DFT results

TaNb2V2Mo (Cmmm) | r²SCAN | lowest optical phonon at the zone centre (negative if imaginary) 48.10 cm⁻¹
barium strontium iron oxide Ba$_2$Sr$_2$Fe$_4$O$_{11}$ (Cmmm, #65), T/K = 300 | r2SCAN+U (remark: metallic, and in good metals electrons carry most of the heat; the lattice part leaves out scattering by electrons, so may be too high) | lattice thermal conductivity 3.8 W/(m K) | isotopically pure lattice thermal conductivity 3.8 W/(m K) | lattice thermal conductivity in 100 nm grains 2.8 W/(m K) | lattice thermal diffusivity 1.4 mm²/s | isochoric heat capacity 2.73 MJ/(m³ K) | heat capacity weighted anharmonic linewidth percent of frequency 3.1